Simulation summary

1. UNi2P2 (space group I4/mmm, no. 139): DFT-r2SCAN energy above the hull (EAH) 60 meV per atom, cohesive energy of the solid 5.20 eV atom⁻¹, density of states at the Fermi energy 0.48 per eV per atom, Sommerfeld constant without mass enhancement 5.65 mJ/(mol K²), density ρ 9.66 g/cm^3, formation energy with SOC -0.894 eV atom⁻¹
2. YPd2As2 (space group P4/nmm, no. 129): DFT-r2SCAN energy above the hull (EAH) 107 meV per atom, cohesive energy of the solid 4.46 eV atom⁻¹, density of states at the Fermi energy 0.60 per eV per atom, Sommerfeld constant without mass enhancement 7.05 mJ/(mol K²), density ρ 8.04 g/cm^3
3. SrCrC (space group P4/nmm, no. 129): r²SCAN+rVV10 energy above the hull (EAH) 135 meV per atom, cohesive energy of the solid 4.44 eV atom⁻¹, density of states at the Fermi energy 0.39 per eV per atom, Sommerfeld constant without mass enhancement 2.79 mJ/(mol K²), density ρ 4.25 g/cm^3
4. Au2AgGa (space group P4/mmm, no. 123): DFT-r2SCAN energy above the hull (EAH) 87 meV per atom, cohesive energy of the solid 3.20 eV atom⁻¹, density of states at the Fermi energy 0.30 per eV per atom, Sommerfeld constant without mass enhancement 2.84 mJ/(mol K²), density ρ 13.9 g/cm^3, formation energy with SOC -0.062 eV atom⁻¹
5. Sc3Zr3NiTe2 (space group P-62m, no. 189): DFT-r2SCAN energy above the hull (EAH) 10 meV per atom, cohesive energy of the solid 4.97 eV atom⁻¹, density of states at the Fermi energy 0.80 per eV per atom, Sommerfeld constant without mass enhancement 17.10 mJ/(mol K²), density ρ 6.16 g/cm^3, formation energy with SOC -0.702 eV atom⁻¹
6. Hf6CuGa2 (space group P-62m, no. 189): DFT-r2SCAN energy above the hull (EAH) 34 meV per atom, cohesive energy of the solid 5.63 eV atom⁻¹, density of states at the Fermi energy 0.71 per eV per atom, Sommerfeld constant without mass enhancement 15.12 mJ/(mol K²), density ρ 12.13 g/cm^3, formation energy with SOC -0.330 eV atom⁻¹
7. BaMgZn3 (space group P4_2/mmc, no. 131): DFT-r2SCAN energy above the hull (EAH) 64 meV per atom, cohesive energy of the solid 1.78 eV atom⁻¹, density of states at the Fermi energy 0.61 per eV per atom, Sommerfeld constant without mass enhancement 7.20 mJ/(mol K²), density ρ 5.00 g/cm^3
8. V5Ga4 (space group I4/mmm, no. 139): DFT-r2SCAN energy above the hull (EAH) 74 meV per atom, cohesive energy of the solid 4.08 eV atom⁻¹, density of states at the Fermi energy 0.30 per eV per atom, Sommerfeld constant without mass enhancement 6.30 mJ/(mol K²), density ρ 6.99 g/cm^3
9. YRuBN (space group P4/nmm, no. 129): DFT-r2SCAN energy above the hull (EAH) 47 meV per atom, cohesive energy of the solid 6.46 eV atom⁻¹, density of states at the Fermi energy 0.34 per eV per atom, Sommerfeld constant without mass enhancement 3.16 mJ/(mol K²), density ρ 7.07 g/cm^3
10. HfZrTiNiPd3As4 (space group Pm, no. 6): DFT-r2SCAN energy above the hull (EAH) 17 meV per atom, cohesive energy of the solid 4.94 eV atom⁻¹, density of states at the Fermi energy 0.10 per eV per atom, Sommerfeld constant without mass enhancement 2.8 mJ/(mol K²), density ρ 8.79 g/cm^3, formation energy with SOC -0.829 eV atom⁻¹
11. Nd2Ni5B4 (space group C2/m, no. 12): DFT-r2SCAN energy above the hull (EAH) 3 meV per atom, density of states at the Fermi energy 0.47 per eV per atom, Sommerfeld constant without mass enhancement 12.1 mJ/(mol K²), density ρ 7.66 g/cm^3
12. V12CrSn3 (space group Pmmm, no. 47): DFT-r2SCAN energy above the hull (EAH) 39 meV per atom, cohesive energy of the solid 4.40 eV atom⁻¹, density of states at the Fermi energy 0.84 per eV per atom, Sommerfeld constant without mass enhancement 31.8 mJ/(mol K²), density ρ 7.20 g/cm^3, formation energy with SOC -0.071 eV atom⁻¹
13. Hf4Rh7Ge6 (space group Im-3m, no. 229): DFT-r2SCAN energy above the hull (EAH) 0.0 meV per atom, cohesive energy of the solid 5.97 eV atom⁻¹, density of states at the Fermi energy 0.30 per eV per atom, Sommerfeld constant without mass enhancement 11.9 mJ/(mol K²), density ρ 11.61 g/cm^3, formation energy with SOC -0.865 eV atom⁻¹
14. Sc3CuGa3 (space group C2/m, no. 12): DFT-r2SCAN energy above the hull (EAH) 11 meV per atom, cohesive energy of the solid 4.12 eV atom⁻¹, density of states at the Fermi energy 0.63 per eV per atom, Sommerfeld constant without mass enhancement 10.50 mJ/(mol K²), density ρ 5.25 g/cm^3
15. Rh2AuZn9 (space group P4/mmm, no. 123): DFT-r2SCAN energy above the hull (EAH) 24 meV per atom, cohesive energy of the solid 2.59 eV atom⁻¹, density of states at the Fermi energy 0.28 per eV per atom, Sommerfeld constant without mass enhancement 7.9 mJ/(mol K²), density ρ 9.86 g/cm^3, formation energy with SOC -0.295 eV atom⁻¹
16. TiAuAl2 (space group P4/mmm, no. 123): DFT-r2SCAN energy above the hull (EAH) 0.0 meV per atom, cohesive energy of the solid 4.36 eV atom⁻¹, density of states at the Fermi energy 0.44 per eV per atom, Sommerfeld constant without mass enhancement 4.12 mJ/(mol K²), density ρ 7.89 g/cm^3, formation energy with SOC -0.561 eV atom⁻¹
17. CaAgIn2 (space group Cmcm, no. 63): DFT-r2SCAN energy above the hull (EAH) 5 meV per atom, cohesive energy of the solid 2.88 eV atom⁻¹, density of states at the Fermi energy 0.26 per eV per atom, Sommerfeld constant without mass enhancement 2.48 mJ/(mol K²), density ρ 6.51 g/cm^3
18. Rb9Au3O2 (space group P-3m1): DFT-r2SCAN energy above the hull (EAH) 25 meV per atom, cohesive energy of the solid 2.20 eV atom⁻¹, density of states at the Fermi energy 0.38 per eV per atom, Sommerfeld constant without mass enhancement 12.5 mJ/(mol K²), density ρ 4.46 g/cm^3, formation energy with SOC -0.560 eV atom⁻¹
19. Ta3Nb2Ir (space group Cmmm): DFT-r2SCAN energy above the hull (EAH) 44 meV per atom, cohesive energy of the solid 7.63 eV atom⁻¹, density of states at the Fermi energy 0.48 per eV per atom, Sommerfeld constant without mass enhancement 6.72 mJ/(mol K²), density ρ 14.83 g/cm^3, formation energy with SOC -0.330 eV atom⁻¹
20. Ti2RhSi2 (space group P4/mbm, no. 127): DFT-r2SCAN energy above the hull (EAH) 1 meV per atom, cohesive energy of the solid 5.76 eV atom⁻¹, density of states at the Fermi energy 0.52 per eV per atom, Sommerfeld constant without mass enhancement 6.10 mJ/(mol K²), density ρ 5.83 g/cm^3
21. Pd5Pt2Al (space group Pbam, no. 55): DFT-r2SCAN energy above the hull (EAH) 7 meV per atom, cohesive energy of the solid 4.79 eV atom⁻¹, density of states at the Fermi energy 1.10 per eV per atom, Sommerfeld constant without mass enhancement 20.80 mJ/(mol K²), density ρ 13.34 g/cm^3, formation energy with SOC -0.356 eV atom⁻¹
22. Ti6AlSn (space group P-6m2, no. 187): DFT-r2SCAN energy above the hull (EAH) 21 meV per atom, cohesive energy of the solid 4.67 eV atom⁻¹, density of states at the Fermi energy 0.67 per eV per atom, Sommerfeld constant without mass enhancement 12.56 mJ/(mol K²), density ρ 5.21 g/cm^3, formation energy with SOC -0.299 eV atom⁻¹
23. YMgPt4Si2 (space group Amm2, no. 38): DFT-r2SCAN energy above the hull (EAH) 74 meV per atom, cohesive energy of the solid 5.73 eV atom⁻¹, density of states at the Fermi energy 0.30 per eV per atom, Sommerfeld constant without mass enhancement 5.68 mJ/(mol K²), density ρ 11.92 g/cm^3, formation energy with SOC -0.963 eV atom⁻¹
24. Pd4P (space group Pm, no. 6): DFT-r2SCAN energy above the hull (EAH) 18 meV per atom, cohesive energy of the solid 4.37 eV atom⁻¹, density of states at the Fermi energy 0.35 per eV per atom, Sommerfeld constant without mass enhancement 4.05 mJ/(mol K²), density ρ 10.23 g/cm^3 [experiment: Pd4P (amorphous): density = 10.22 g/cm³]